| compound | space group | system | method | result |
|---|---|---|---|---|
| Eu4Bi3 | I-43d | - | r2SCAN+rVV10 | net magnetization 0.00 μB per atom |
| ordered Ga0.4Al0.6P | R3m | +3.6% uniaxial strain along [11-20] | r²SCAN | atomic volume 20.8 Å³ per atom |